DFT results

1. PtCo5 (P-62m): PBEsol volume 11.2 A^3/atom
2. Zr4C2BiAs (P-6m2): r2SCAN R(450 nm) 38 %, R(550 nm) 54 %, R(633 nm) 56 %, R(650 nm) 56 %
3. Cd2SnSiBi4 (I-4): HSE06 E_f 0.11 eV per atom
4. NiTi2Zr (Cmcm): r2SCAN E_f -0.22 eV per atom
5. Rh6BaSi4 (P-6m2), point defect Sn(Si) (9-fold site), 12.5% Sn doping: PBEsol density of states N(E) averaged over approximately EF ± 0.4 eV 0.371 states/eV per atom
6. In2AlLaO6 (R-3): HSE06 E_f -2.39 eV per atom
7. Cd4SiS6 (Cc), electrons: HSE06 + spin-orbit coupling thermoelectric power (TEP) at 600 K with doping of 1e+18 per cubic centimetre -394 uV/K, thermoelectric power (TEP) at 600 K with doping of 1e+19 per cubic centimetre -205 uV/K, thermoelectric power (TEP) at 600 K with doping of 1e+20 per cubic centimetre -69 uV/K
8. AuLaSrSe3 (P21/m): r2SCAN + spin-orbit coupling energy separation of the spin-split valence bands 0.00 meV, valence-band spin-splitting strength αv 0.00 eV Å, magnitude of the conduction-band spin splitting 0.00 meV, k-linear conduction-band spin-splitting coefficient 0.00 eV Å
9. κ-aluminum fluoride, holes: r2SCAN + spin-orbit coupling peak thermoelectric power factor per relaxation time at 300 K 18 ×10¹⁰ W/(m K² s), peak thermoelectric power factor per relaxation time at 600 K 29 ×10¹⁰ W/(m K² s)
10. Ru2Y5O12 (C2/m): r2SCAN maximum local moment m_max 1.34 μB, Js 0.00 T, lowest energy among non-FM spin configurations, referenced to FM -12 meV per magnetic atom
11. Bi2Y4PSe (P2/m): r2SCAN+rVV10 Y 4d PDOS at EF (states/eV/Y atom) 0.43, Bi 6s PDOS at EF (states/eV/Bi atom) 0.002, Bi 6p PDOS at EF (states/eV/Bi atom) 0.11, P 3p PDOS at EF (states/eV/P atom) 0.057, Se 4p PDOS at EF (states/eV/Se atom) 0.046
12. Bi2Gd3O8 (Cm): r2SCAN magnitude of the Gd spin magnetic moment with spin-orbit coupling 6.81 μB
13. Al3ZnAs3S (Pmn21): HSEsol net magnetic moment μ 0.00 μ_B/atom
14. Ni4PdFe (F-43m): vdW-DF-cx volume 11.6 A^3/atom
15. beta-ruthenium tetraphosphide (P-1): r2SCAN + spin-orbit coupling (remark: The undoped crystal's own electrons and holes change the coefficient by 10 μV/K or more up to 10¹⁸ per cm³ at 900 K, and the second set's often at heavier doping and lower temperature too. Those values hang on the gap, and on giving electrons and holes the same relaxation time. r2SCAN usually makes a gap too narrow. HSE06 gives these bands a gap of 1.92 eV) intrinsic S(900 K) along the σ_max axis 80 uV/K, undoped Seebeck coefficient along the second-best conducting direction at 900 K -178 uV/K, intrinsic Seebeck coefficient along the least conductive principal axis at 900 K -302 uV/K
16. film of NbV on a-ZrO2: r2SCAN (remark: a learned potential made the glass) workfunction of the detached gate metal 3.90 eV, W_sep (unrelaxed) 3.77 J/m^2
17. Rh3FeTi8 (P4/mmm): r2SCAN ωp 3.37 eV, Fermi velocity vF (rms) 3.48 ×10⁵ m/s, ρ·λ 15.6 ×10⁻¹⁶ Ω m², lowest free-carrier plasma energy 1.81 eV, largest intraband plasma frequency 3.92 eV, resistivity scaling figure of merit ρλ for the best axis 11.5 ×10⁻¹⁶ Ω m²
18. SrSiTeO6 (P-6c2): PBEsol wavenumber of the lowest-lying optical phonon at the Brillouin zone centre (negative if imaginary) 63.81 cm⁻¹, mean electronic dielectric constant ε∞ 3.417, isotropically averaged refractive index n(λ → ∞) 1.848, birefringence n∥ − n⊥ relative to the optic axis -0.166
19. TiPaLi2S4 (P2/m): HSE06 theoretical bandgap energy 0.69 eV
20. AgCsF3 (I4/mcm), (101) surface plane, outermost layer a half layer of F, subsurface a half layer of Ag, a half layer of F and CsF, from the bulk band edges: HSE06 surface electron affinity 5.05 eV
21. FrCoF4 (P-1): r2SCAN+U Vzz at the Fr nucleus 10.9 ×10²¹ V/m², ηQ(Fr) 0.91, Vzz at the Co nucleus 18.6 ×10²¹ V/m², ηQ(Co) 0.31, Co quadrupolar coupling constant CQ (absolute value) 189 MHz, Co NQR frequency ν_NQR (highest line) 40.0 MHz
22. AgHfY (P21/m): HSE06 density of states N(E) averaged over approximately EF ± 0.4 eV 0.610 states/eV per atom
23. In2TlCsBr4 (P2/m): r2SCAN volume 39.7 A^3/atom
24. C16H20O (P21): r2SCAN+rVV10 ΔE(VB1–VB2) 0.00 eV